DFT results

Crystal & Symmetry & Case & experiment & Functional & Remark & Result \\
\hline
InGa$_{2}$Al$_{3}$Sb$_{6}$ & P3m1 & +2% biaxial strain in the (11-20) plane, other dimensions held & - & r2SCAN meta-GGA & - & min. optical phonon freq. at Γ (imag. as negative) 29.43 1/cm \\
interface of GaAs with Al$_{0.1875}$Ga$_{0.8125}$As$_{0.5}$P$_{0.5}$, pseudomorphic on GaAs(001) & - & - & - & HSE06 with spin–orbit coupling & - & conduction band lineup (Al$_{0.1875}$Ga$_{0.8125}$As$_{0.5}$P$_{0.5}$ measured from GaAs) 0.237 eV; valence band lineup (GaAs measured from Al$_{0.1875}$Ga$_{0.8125}$As$_{0.5}$P$_{0.5}$) 0.257 eV; calculated energy gap of GaAs 1.30 eV; calculated energy gap of Al$_{0.1875}$Ga$_{0.8125}$As$_{0.5}$P$_{0.5}$ 1.80 eV \\
sodium metazirconate (Na$_{2}$ZrO$_{3}$) & C2/c & - & refractive index 1.72 (at 589 nm, least principal value) & r²SCAN+D3(BJ) & - & min. optical phonon freq. at Γ (imag. as negative) 122.2 1/cm; mean electronic dielectric constant ε$_{∞}$ 2.903; isotropically averaged refractive index n(λ → ∞) 1.704 \\
AgGa$_{5}$Se$_{4}$S$_{4}$ & P$\bar{4}$2m & free carriers (electrons) & - & r²SCAN with spin–orbit coupling & The undoped crystal's own electrons and holes change the coefficient by 10 μV/K or more up to 10¹⁸ per cm³ at 900 K, and the second set's often at heavier doping and lower temperature too. Those values hang on the gap, and on giving electrons and holes the same relaxation time. r2SCAN usually makes a gap too narrow. HSE06 gives these bands a gap of 1.49 eV & maximum S²σ/τ at 300 K for abs(S) ≥ 100 μV/K 1.8 ×10¹⁰ W/(m K² s); maximum S²σ/τ at 600 K for abs(S) ≥ 100 μV/K 12 ×10¹⁰ W/(m K² s); maximum S²σ/τ at 900 K for abs(S) ≥ 100 μV/K 30 ×10¹⁰ W/(m K² s) \\
Nb$_{10}$Ga$_{3}$Sn$_{3}$ & P1 & - & - & r2SCAN meta-GGA & - & lattice parameter a 5.127 Å; lattice constant b 7.898 Å; lattice parameter c 7.935 Å \\
MgCo$_{6}$AsP$_{3}$(001) surface & Amm2 & Mg-terminated, with Co beneath & - & r2SCAN meta-GGA & - & work function 3.53 eV \\
Yb$_{2}$AlSbO$_{6}$ & I4/m & - & - & r2SCAN meta-GGA & - & net magnetic moment μ 0.02 Bohr magnetons per atom \\
HfGe$_{2}$O$_{6}$ & C2/c & holes & - & HSE06 with spin–orbit coupling & - & Seebeck coefficient α for a doping density of 1e+18/cm³ at 600 K 783 uV/K; Seebeck coefficient α for a doping density of 1e+19/cm³ at 600 K 585 uV/K; Seebeck coefficient α for a doping density of 1e+20/cm³ at 600 K 387 uV/K; Seebeck coefficient α for a doping density of 1e+21/cm³ at 600 K 194 uV/K \\